Formula & Functional & Work of separation [J/m^2] & Shear stiffness per unit area [GPa/nm] & Interlayer gap d$_{gap}$ (nucleus to nucleus) [Å] \\
\hline
bilayer CdPb2O2Cl2 & r²SCAN+rVV10 & 0.354 & 21.9 & 2.612 \\